Simulation summary

AM05 predicts that Ge<sub>6</sub>Si<sub>5</sub>C<sub>3</sub> (space group No. 8) (+2% uniaxial strain along [001]) has a DOS within ~0.4 eV of E<sub>F</sub> of 0.085 states/eV per atom. DFT (r2SCAN) predicts that NaYP2O7 (space group P21) has a spontaneous polarization of 0.9 μC cm⁻², an upper limit of the energy barrier to polarisation reversal of 10.1 meV atom⁻¹, an upper limit on the depth of the polar energy well of 10.1 meV atom⁻¹ and a nonpolar reference energy per atom above the polar state of 10.1 meV atom⁻¹. DFT (r2SCAN) gives titanium on the calcium site (next to 6 Ge) in CaInGe (space group No. 194) (1 in 12) a DOS within ~0.4 eV of E<sub>F</sub> of 0.313 states/eV per atom. DFT (r2SCAN) predicts that Pd<sub>2</sub>AgZn<sub>3</sub> (space group No. 123) has an electronic DOS at the Fermi energy of 0.29 per eV per atom. DFT (r2SCAN) gives Li<sub>2</sub>ZrSe<sub>2</sub>S (space group No. 71) an electron effective mass along b of 0.27 mₑ, an electron effective mass along the a axis of 0.46 mₑ and an electron effective mass m<sub>e</sub>* along the c direction of 3.7 mₑ. DFT (r2SCAN) gives BaZr<sub>6</sub>Pb (space group No. 63) a ΔH<sub>f</sub> of -0.1 eV atom⁻¹. DFT (r2SCAN) predicts that Fe<sub>3</sub>ScIr<sub>2</sub>O<sub>9</sub> (space group No. 193) has a μ₀M (noncollinearity allowed) of 0.00 T and a resultant moment per magnetic site with spin orientations relaxed of 0.00 μB. r²SCAN+rVV10 gives Zn<sub>2</sub>SnTe<sub>4</sub> (space group No. 111) a computed band gap with SOC of 0.00 eV.